{"formula": "Ta4Na2O11", "sg": "R-3c", "xc": "r²SCAN", "vibrational entropy (50 K) [J/(mol K)]": 29, "vibrational entropy (100 K) [J/(mol K)]": 99, "vibrational entropy (200 K) [J/(mol K)]": 241, "vibrational entropy (298 K) [J/(mol K)]": 359, "vibrational entropy (600 K) [J/(mol K)]": 612, "vibrational entropy (1000 K) [J/(mol K)]": 818}
{"formula": "CaO", "sg": "P63/mmc", "xc": "r²SCAN", "vibrational entropy (50 K) [J/(mol K)]": 1.4, "vibrational entropy (100 K) [J/(mol K)]": 7.6, "vibrational entropy (200 K) [J/(mol K)]": 24.8, "vibrational entropy (298 K) [J/(mol K)]": 40.0, "vibrational entropy (600 K) [J/(mol K)]": 71.6, "vibrational entropy (1000 K) [J/(mol K)]": 96.2, "experiment": "CaO (lime, Fm-3m): standard entropy = 38.1 J/(mol K) (298.15 K)"}
{"formula": "GaCr4Se8", "sg": "F-43m", "xc": "r²SCAN", "vibrational entropy (50 K) [J/(mol K)]": 48, "vibrational entropy (100 K) [J/(mol K)]": 151, "vibrational entropy (200 K) [J/(mol K)]": 324, "vibrational entropy (298 K) [J/(mol K)]": 442, "vibrational entropy (600 K) [J/(mol K)]": 660, "vibrational entropy (1000 K) [J/(mol K)]": 826}
{"formula": "MnSiN2", "sg": "Pna21", "xc": "r²SCAN", "vibrational entropy (50 K) [J/(mol K)]": 2.0, "vibrational entropy (100 K) [J/(mol K)]": 11.2, "vibrational entropy (200 K) [J/(mol K)]": 34.0, "vibrational entropy (298 K) [J/(mol K)]": 56.0, "vibrational entropy (600 K) [J/(mol K)]": 110.0, "vibrational entropy (1000 K) [J/(mol K)]": 156.4}
{"formula": "Al2CuAgO4", "sg": "P-6m2", "xc": "r²SCAN", "vibrational entropy (50 K) [J/(mol K)]": 8.8, "vibrational entropy (100 K) [J/(mol K)]": 32.0, "vibrational entropy (200 K) [J/(mol K)]": 84.8, "vibrational entropy (298 K) [J/(mol K)]": 135.2, "vibrational entropy (600 K) [J/(mol K)]": 250.4, "vibrational entropy (1000 K) [J/(mol K)]": 346.4}
{"formula": "Ti4CaO9", "sg": "P4/n", "xc": "r²SCAN", "vibrational entropy (50 K) [J/(mol K)]": 11, "vibrational entropy (100 K) [J/(mol K)]": 52, "vibrational entropy (200 K) [J/(mol K)]": 154, "vibrational entropy (298 K) [J/(mol K)]": 245, "vibrational entropy (600 K) [J/(mol K)]": 449, "vibrational entropy (1000 K) [J/(mol K)]": 617}
{"formula": "Mn2Sr2O4Se", "sg": "Pnma", "xc": "r²SCAN", "vibrational entropy (50 K) [J/(mol K)]": 22.5, "vibrational entropy (100 K) [J/(mol K)]": 71.1, "vibrational entropy (200 K) [J/(mol K)]": 157.5, "vibrational entropy (298 K) [J/(mol K)]": 225.0, "vibrational entropy (600 K) [J/(mol K)]": 365.4, "vibrational entropy (1000 K) [J/(mol K)]": 476.1}
{"formula": "Ga3Ni2", "sg": "P-3m1", "xc": "r²SCAN", "vibrational entropy (50 K) [J/(mol K)]": 11.0, "vibrational entropy (100 K) [J/(mol K)]": 47.0, "vibrational entropy (200 K) [J/(mol K)]": 112.0, "vibrational entropy (298 K) [J/(mol K)]": 157.0, "vibrational entropy (600 K) [J/(mol K)]": 241.0, "vibrational entropy (1000 K) [J/(mol K)]": 304.0}
{"formula": "Sr2YMn3O8", "sg": "P4/mmm", "xc": "r2SCAN+U", "vibrational entropy (50 K) [J/(mol K)]": 17, "vibrational entropy (100 K) [J/(mol K)]": 73, "vibrational entropy (200 K) [J/(mol K)]": 197, "vibrational entropy (298 K) [J/(mol K)]": 302, "vibrational entropy (600 K) [J/(mol K)]": 522, "vibrational entropy (1000 K) [J/(mol K)]": 694}
{"formula": "C14 Laves phase Cd2Yb", "xc": "r²SCAN", "vibrational entropy (50 K) [J/(mol K)]": 30.9, "vibrational entropy (100 K) [J/(mol K)]": 70.8, "vibrational entropy (200 K) [J/(mol K)]": 119.4, "vibrational entropy (298 K) [J/(mol K)]": 148.5, "vibrational entropy (600 K) [J/(mol K)]": 200.4, "vibrational entropy (1000 K) [J/(mol K)]": 238.5}
{"formula": "GeSbSe", "sg": "Pnna", "xc": "r2SCAN+rVV10", "vibrational entropy (50 K) [J/(mol K)]": 22.2, "vibrational entropy (100 K) [J/(mol K)]": 50.4, "vibrational entropy (200 K) [J/(mol K)]": 92.1, "vibrational entropy (298 K) [J/(mol K)]": 119.7, "vibrational entropy (600 K) [J/(mol K)]": 170.7, "vibrational entropy (1000 K) [J/(mol K)]": 208.5}
{"formula": "monoclinic TaLaO4", "xc": "r²SCAN", "vibrational entropy (50 K) [J/(mol K)]": 11.4, "vibrational entropy (100 K) [J/(mol K)]": 36.6, "vibrational entropy (200 K) [J/(mol K)]": 88.2, "vibrational entropy (298 K) [J/(mol K)]": 131.4, "vibrational entropy (600 K) [J/(mol K)]": 222.6, "vibrational entropy (1000 K) [J/(mol K)]": 295.8}
{"formula": "Cu9Mg2Y", "sg": "P63/mmc", "xc": "r²SCAN", "vibrational entropy (50 K) [J/(mol K)]": 32, "vibrational entropy (100 K) [J/(mol K)]": 126, "vibrational entropy (200 K) [J/(mol K)]": 287, "vibrational entropy (298 K) [J/(mol K)]": 396, "vibrational entropy (600 K) [J/(mol K)]": 599, "vibrational entropy (1000 K) [J/(mol K)]": 750}
{"formula": "CrKSe2", "sg": "R-3m", "xc": "r²SCAN", "vibrational entropy (50 K) [J/(mol K)]": 12.8, "vibrational entropy (100 K) [J/(mol K)]": 46.0, "vibrational entropy (200 K) [J/(mol K)]": 100.8, "vibrational entropy (298 K) [J/(mol K)]": 137.6, "vibrational entropy (600 K) [J/(mol K)]": 205.6, "vibrational entropy (1000 K) [J/(mol K)]": 256.0}
{"formula": "CoNiZnF6", "sg": "P-31c", "xc": "r2SCAN+U", "vibrational entropy (50 K) [J/(mol K)]": 10.8, "vibrational entropy (100 K) [J/(mol K)]": 47.7, "vibrational entropy (200 K) [J/(mol K)]": 134.1, "vibrational entropy (298 K) [J/(mol K)]": 205.2, "vibrational entropy (600 K) [J/(mol K)]": 349.2, "vibrational entropy (1000 K) [J/(mol K)]": 460.8}
{"formula": "double perovskite SnMgLa2O6", "xc": "r²SCAN", "vibrational entropy (50 K) [J/(mol K)]": 14, "vibrational entropy (100 K) [J/(mol K)]": 54, "vibrational entropy (200 K) [J/(mol K)]": 141, "vibrational entropy (298 K) [J/(mol K)]": 213, "vibrational entropy (600 K) [J/(mol K)]": 368, "vibrational entropy (1000 K) [J/(mol K)]": 490}
{"formula": "TaTiFeO6", "sg": "P42nm", "xc": "r2SCAN+U", "vibrational entropy (50 K) [J/(mol K)]": 9.9, "vibrational entropy (100 K) [J/(mol K)]": 36.0, "vibrational entropy (200 K) [J/(mol K)]": 102.6, "vibrational entropy (298 K) [J/(mol K)]": 162.9, "vibrational entropy (600 K) [J/(mol K)]": 297.0, "vibrational entropy (1000 K) [J/(mol K)]": 405.9}
{"formula": "MgSr", "sg": "Pm-3m", "xc": "r²SCAN", "vibrational entropy (50 K) [J/(mol K)]": 14.4, "vibrational entropy (100 K) [J/(mol K)]": 37.2, "vibrational entropy (200 K) [J/(mol K)]": 67.8, "vibrational entropy (298 K) [J/(mol K)]": 87.0, "vibrational entropy (600 K) [J/(mol K)]": 121.4, "vibrational entropy (1000 K) [J/(mol K)]": 146.8}
{"formula": "SnSr4Se5", "sg": "I4", "xc": "r2SCAN+rVV10", "vibrational entropy (50 K) [J/(mol K)]": 61, "vibrational entropy (100 K) [J/(mol K)]": 172, "vibrational entropy (200 K) [J/(mol K)]": 324, "vibrational entropy (298 K) [J/(mol K)]": 419, "vibrational entropy (600 K) [J/(mol K)]": 591, "vibrational entropy (1000 K) [J/(mol K)]": 718}
{"formula": "SrB2H8", "sg": "Pbcn", "xc": "r²SCAN", "vibrational entropy (50 K) [J/(mol K)]": 15, "vibrational entropy (100 K) [J/(mol K)]": 43, "vibrational entropy (200 K) [J/(mol K)]": 96, "vibrational entropy (298 K) [J/(mol K)]": 138, "vibrational entropy (600 K) [J/(mol K)]": 236, "vibrational entropy (1000 K) [J/(mol K)]": 336}
{"formula": "Na2ThF6", "sg": "P321", "xc": "r²SCAN", "vibrational entropy (50 K) [J/(mol K)]": 25.2, "vibrational entropy (100 K) [J/(mol K)]": 75.6, "vibrational entropy (200 K) [J/(mol K)]": 174.6, "vibrational entropy (298 K) [J/(mol K)]": 249.3, "vibrational entropy (600 K) [J/(mol K)]": 396.0, "vibrational entropy (1000 K) [J/(mol K)]": 508.5}
{"formula": "HfMgO3", "sg": "R3c", "xc": "r²SCAN", "vibrational entropy (50 K) [J/(mol K)]": 4.5, "vibrational entropy (100 K) [J/(mol K)]": 18.5, "vibrational entropy (200 K) [J/(mol K)]": 55.0, "vibrational entropy (298 K) [J/(mol K)]": 88.5, "vibrational entropy (600 K) [J/(mol K)]": 163.0, "vibrational entropy (1000 K) [J/(mol K)]": 224.0}
{"formula": "AgB2S4O16", "sg": "P-1", "xc": "r²SCAN", "vibrational entropy (50 K) [J/(mol K)]": 46, "vibrational entropy (100 K) [J/(mol K)]": 115, "vibrational entropy (200 K) [J/(mol K)]": 248, "vibrational entropy (298 K) [J/(mol K)]": 363, "vibrational entropy (600 K) [J/(mol K)]": 649, "vibrational entropy (1000 K) [J/(mol K)]": 906}
{"formula": "ZnO2H2", "sg": "P212121", "xc": "r²SCAN", "vibrational entropy (50 K) [J/(mol K)]": 7.0, "vibrational entropy (100 K) [J/(mol K)]": 22.0, "vibrational entropy (200 K) [J/(mol K)]": 50.0, "vibrational entropy (298 K) [J/(mol K)]": 74.5, "vibrational entropy (600 K) [J/(mol K)]": 131.0, "vibrational entropy (1000 K) [J/(mol K)]": 181.5, "experiment": "standard entropy = 81.2 J/(mol K) (single crystal, 298 K)"}
{"formula": "LiFeO2", "sg": "Pna21", "xc": "r2SCAN+U", "vibrational entropy (50 K) [J/(mol K)]": 2.8, "vibrational entropy (100 K) [J/(mol K)]": 13.2, "vibrational entropy (200 K) [J/(mol K)]": 40.4, "vibrational entropy (298 K) [J/(mol K)]": 66.4, "vibrational entropy (600 K) [J/(mol K)]": 125.2, "vibrational entropy (1000 K) [J/(mol K)]": 173.6, "experiment": "LiFeO2 (cubic, Fm-3m): standard entropy = 75.3 J/(mol K) (298 K)"}
{"formula": "Mn7Pd9", "sg": "I4/mmm", "xc": "r²SCAN", "vibrational entropy (50 K) [J/(mol K)]": 45, "vibrational entropy (100 K) [J/(mol K)]": 178, "vibrational entropy (200 K) [J/(mol K)]": 397, "vibrational entropy (298 K) [J/(mol K)]": 546, "vibrational entropy (600 K) [J/(mol K)]": 816, "vibrational entropy (1000 K) [J/(mol K)]": 1019}
{"formula": "CdAlSbTe", "sg": "R3m", "xc": "r2SCAN+rVV10", "vibrational entropy (50 K) [J/(mol K)]": 29.6, "vibrational entropy (100 K) [J/(mol K)]": 67.6, "vibrational entropy (200 K) [J/(mol K)]": 122.8, "vibrational entropy (298 K) [J/(mol K)]": 159.2, "vibrational entropy (600 K) [J/(mol K)]": 226.8, "vibrational entropy (1000 K) [J/(mol K)]": 277.2}
{"formula": "BaOHBr", "sg": "Pnma", "xc": "r²SCAN", "vibrational entropy (50 K) [J/(mol K)]": 24.8, "vibrational entropy (100 K) [J/(mol K)]": 55.6, "vibrational entropy (200 K) [J/(mol K)]": 100.0, "vibrational entropy (298 K) [J/(mol K)]": 131.2, "vibrational entropy (600 K) [J/(mol K)]": 191.2, "vibrational entropy (1000 K) [J/(mol K)]": 237.2}
{"formula": "CoCN2", "sg": "P63/mmc", "xc": "r²SCAN", "vibrational entropy (50 K) [J/(mol K)]": 2.8, "vibrational entropy (100 K) [J/(mol K)]": 14.4, "vibrational entropy (200 K) [J/(mol K)]": 42.8, "vibrational entropy (298 K) [J/(mol K)]": 67.2, "vibrational entropy (600 K) [J/(mol K)]": 120.0, "vibrational entropy (1000 K) [J/(mol K)]": 164.8}
{"formula": "VP2S6", "sg": "P1", "xc": "r2SCAN+rVV10", "vibrational entropy (50 K) [J/(mol K)]": 18.0, "vibrational entropy (100 K) [J/(mol K)]": 62.1, "vibrational entropy (200 K) [J/(mol K)]": 152.1, "vibrational entropy (298 K) [J/(mol K)]": 222.3, "vibrational entropy (600 K) [J/(mol K)]": 364.5, "vibrational entropy (1000 K) [J/(mol K)]": 476.1}
{"formula": "BiPdLa", "sg": "F-43m", "xc": "r2SCAN+rVV10", "vibrational entropy (50 K) [J/(mol K)]": 23.1, "vibrational entropy (100 K) [J/(mol K)]": 60.3, "vibrational entropy (200 K) [J/(mol K)]": 107.7, "vibrational entropy (298 K) [J/(mol K)]": 136.5, "vibrational entropy (600 K) [J/(mol K)]": 188.4, "vibrational entropy (1000 K) [J/(mol K)]": 226.5}
{"formula": "GaSiS3", "sg": "P-31m", "xc": "r2SCAN+rVV10", "vibrational entropy (50 K) [J/(mol K)]": 10.0, "vibrational entropy (100 K) [J/(mol K)]": 36.0, "vibrational entropy (200 K) [J/(mol K)]": 87.5, "vibrational entropy (298 K) [J/(mol K)]": 127.5, "vibrational entropy (600 K) [J/(mol K)]": 207.5, "vibrational entropy (1000 K) [J/(mol K)]": 269.5}